Calculated properties

crystal	space group	system	theory	result	observed
MgHf4Ir5	P4/mmm	-	r2SCAN meta-GGA	hull distance 75 meV/atom; cohesive energy (E_coh) 7.20 eV atom⁻¹; DOS at EF 0.50 per eV per atom; γ_band 11.8 mJ/(mol K²); D_calc 16.61 g/cm3; spin-orbit-corrected formation energy per atom -0.915 eV atom⁻¹	-
MgCrMn2B4	Pmmm	-	PBEsol+DMFT	electronic specific heat coefficient Cel/T 14.456 mJ/(mol K²)	-
SrB12H12	P31c	-	r2SCAN meta-GGA	phonon entropy Sph(50 K) 20 J/(mol K); phonon entropy Sph(100 K) 52 J/(mol K); phonon entropy Sph(200 K) 110 J/(mol K); phonon entropy Sph(298 K) 178 J/(mol K); phonon entropy Sph(600 K) 400 J/(mol K); phonon entropy Sph(1000 K) 635 J/(mol K)	-
Hf2Zr2NbS10	P3m1	at 1.5 GPa	PBEsol+DMFT	electronic specific heat coefficient Cel/T 8.12 mJ/(mol K²)	-
HfNb2O5	P-1	-	PET-MAD, harmonic, at constant volume, on a structure that the potential relaxed and DFT didn't	harmonic heat capacity at 298 K by a learned potential 159.2 J/(mol K)	-
MgAgAl3	P-1	-	r2SCAN meta-GGA	hull distance 109 meV/atom; cohesive energy (E_coh) 3.05 eV atom⁻¹; DOS at EF 0.32 per eV per atom; γ_band 3.80 mJ/(mol K²); D_calc 3.97 g/cm3	-
magnesium nitride (Mg3N2)	P63/mmc	-	r2SCAN meta-GGA	isochoric molar heat capacity at 50 K 7.0 J/(mol K); isochoric molar heat capacity at 100 K 28.5 J/(mol K); isochoric molar heat capacity at 200 K 70.5 J/(mol K); isochoric molar heat capacity at 298 K 93.0 J/(mol K); isochoric molar heat capacity at 600 K 115.0 J/(mol K); isochoric molar heat capacity at 1000 K 121.0 J/(mol K)	Mg3N2 (Ia-3): heat capacity = 25 cal/(mol K) (298.15 K)
CaMg3	P63/mmc	-	GGA-PBEsol	298.15 K entropy 139.52 J/(mol K)	-
Cs3Sr2UTe6	C2/m	-	r2SCAN+rVV10	phonon entropy Sph(50 K) 137 J/(mol K); phonon entropy Sph(100 K) 296 J/(mol K); phonon entropy Sph(200 K) 490 J/(mol K); phonon entropy Sph(298 K) 606 J/(mol K); phonon entropy Sph(600 K) 814 J/(mol K); phonon entropy Sph(1000 K) 967 J/(mol K)	-
Ag5MnCl8	I-4	-	r2SCAN+U+rVV10	hull distance 39 meV/atom; DOS at EF 0.53 per eV per atom; γ_band 17.4 mJ/(mol K²); D_calc 4.76 g/cm3	-
Ca6Pd5Au	Immm	-	r2SCAN meta-GGA	hull distance 14 meV/atom; cohesive energy (E_coh) 3.73 eV atom⁻¹; DOS at EF 0.25 per eV per atom; γ_band 7.0 mJ/(mol K²); D_calc 6.15 g/cm3; spin-orbit-corrected formation energy per atom -0.691 eV atom⁻¹	-
LaCoSn3	Cmmm	-	r2SCAN meta-GGA	hull distance 23 meV/atom; cohesive energy (E_coh) 4.11 eV atom⁻¹; DOS at EF 0.50 per eV per atom; γ_band 5.90 mJ/(mol K²); D_calc 7.49 g/cm3; spin-orbit-corrected formation energy per atom -0.427 eV atom⁻¹	-
Ca2ScPd5Zn2	P4/mbm	-	r2SCAN meta-GGA	hull distance 64 meV/atom; cohesive energy (E_coh) 3.87 eV atom⁻¹; DOS at EF 0.36 per eV per atom; γ_band 8.4 mJ/(mol K²); D_calc 7.28 g/cm3	-
MgZr6Zn2	C2/m	-	r2SCAN meta-GGA	hull distance 87 meV/atom; cohesive energy (E_coh) 4.37 eV atom⁻¹; DOS at EF 0.87 per eV per atom; γ_band 18.36 mJ/(mol K²); D_calc 6.19 g/cm3	-
Co4B6O13	I-43m	-	r2SCAN+U	phonon entropy Sph(50 K) 7 J/(mol K); phonon entropy Sph(100 K) 46 J/(mol K); phonon entropy Sph(200 K) 152 J/(mol K); phonon entropy Sph(298 K) 260 J/(mol K); phonon entropy Sph(600 K) 540 J/(mol K); phonon entropy Sph(1000 K) 798 J/(mol K)	-
Sr3Zn3Si2	Cmcm	-	r2SCAN meta-GGA	hull distance 56 meV/atom; cohesive energy (E_coh) 2.78 eV atom⁻¹; DOS at EF 0.44 per eV per atom; γ_band 8.32 mJ/(mol K²); D_calc 4.16 g/cm3	-
Pd5PtZn6	Immm	-	r2SCAN meta-GGA	hull distance 9 meV/atom; cohesive energy (E_coh) 3.51 eV atom⁻¹; DOS at EF 0.30 per eV per atom; γ_band 8.5 mJ/(mol K²); D_calc 11.1 g/cm3; spin-orbit-corrected formation energy per atom -0.589 eV atom⁻¹	-
Y4IrTe	Pnma	-	r2SCAN meta-GGA	hull distance 21 meV/atom; cohesive energy (E_coh) 5.23 eV atom⁻¹; DOS at EF 0.68 per eV per atom; γ_band 9.66 mJ/(mol K²); D_calc 7.01 g/cm3; spin-orbit-corrected formation energy per atom -0.911 eV atom⁻¹	-
V2Fe3Ni3	Pmmm	-	PBEsol+DMFT	electronic specific heat coefficient Cel/T 61.080 mJ/(mol K²)	-
Na2VS2F	C2/m	+2.25% shear strain between [010] and [100]	PBEsol+DMFT	electronic specific heat coefficient Cel/T 11.892 mJ/(mol K²)	-
Zr6NbIr5	Cmmm	-	r2SCAN meta-GGA	hull distance 70 meV/atom; cohesive energy (E_coh) 7.13 eV atom⁻¹; DOS at EF 0.50 per eV per atom; γ_band 14.3 mJ/(mol K²); D_calc 12.3 g/cm3; spin-orbit-corrected formation energy per atom -0.775 eV atom⁻¹	-
NaZnHP2O7	P-1	-	r2SCAN meta-GGA	isochoric molar heat capacity at 50 K 32 J/(mol K); isochoric molar heat capacity at 100 K 83 J/(mol K); isochoric molar heat capacity at 200 K 148 J/(mol K); isochoric molar heat capacity at 298 K 186 J/(mol K); isochoric molar heat capacity at 600 K 248 J/(mol K); isochoric molar heat capacity at 1000 K 276 J/(mol K)	-
Ga4V2O9	P-3c1	-	r2SCAN+U	isochoric molar heat capacity at 50 K 26 J/(mol K); isochoric molar heat capacity at 100 K 94 J/(mol K); isochoric molar heat capacity at 200 K 216 J/(mol K); isochoric molar heat capacity at 298 K 280 J/(mol K); isochoric molar heat capacity at 600 K 346 J/(mol K); isochoric molar heat capacity at 1000 K 363 J/(mol K)	-
ZrTi4Ni2	Cmmm	-	r2SCAN meta-GGA	hull distance 83 meV/atom; cohesive energy (E_coh) 4.99 eV atom⁻¹; DOS at EF 1.11 per eV per atom; γ_band 18.27 mJ/(mol K²); D_calc 5.82 g/cm3	-
RuNi8	I4/mmm	-	PBEsol+DMFT	electronic specific heat coefficient Cel/T 83.178 mJ/(mol K²)	-
Hf5Al3N	P63/mcm	temperature: 300	self-consistent phonons (a learned potential corrected by r2SCAN, on DFT's structure as the potential relaxed it when warm)	vibrational entropy at 300 K from SCPH with an r2SCAN-corrected machine-learning potential 278.1 J/(mol K); anharmonicity score at 300 K for classical nuclei from SCPH with an r²SCAN-corrected ML potential 0.17	-
SrNbWO6	P4/nmm	-	PET-MAD, harmonic, on a structure that the potential relaxed and DFT didn't	first phononic band gap edge ratio from a machine-learned interatomic potential (upper/lower, 1 when there is no gap) 1.04; zero-point vibrational energy (ZPVE) from a machine-learning interatomic potential 59.4 meV/atom; vibrational entropy at 298 K from a machine-learning potential 192.6 J/(mol K)	-
HfTi2Ni9	P4/mmm	-	r2SCAN meta-GGA	hull distance 27 meV/atom; cohesive energy (E_coh) 5.25 eV atom⁻¹; DOS at EF 0.16 per eV per atom; γ_band 4.7 mJ/(mol K²); D_calc 9.41 g/cm3; spin-orbit-corrected formation energy per atom -0.452 eV atom⁻¹	-
Ni2S	C2/c	-	r2SCAN meta-GGA	hull distance 79 meV/atom; cohesive energy (E_coh) 4.37 eV atom⁻¹; DOS at EF 0.63 per eV per atom; γ_band 4.44 mJ/(mol K²); D_calc 6.59 g/cm3	-
W2Co2Ni3	Cmmm	-	PBEsol+DMFT	electronic specific heat coefficient Cel/T 55.153 mJ/(mol K²)	-
Gd3Ni5Al19	Cmcm	-	r2SCAN meta-GGA	hull distance 4 meV/atom; cohesive energy (E_coh) 4.36 eV atom⁻¹; DOS at EF 0.25 per eV per atom; γ_band 15.7 mJ/(mol K²); D_calc 4.88 g/cm3	-
EuCuW2O8	P-1	-	r2SCAN+U	hull distance 0.0 meV/atom; DOS at EF 0.63 per eV per atom; γ_band 17.9 mJ/(mol K²); D_calc 7.43 g/cm3; electronic density of states N(EF) with SO coupling 0.64 per eV per atom	-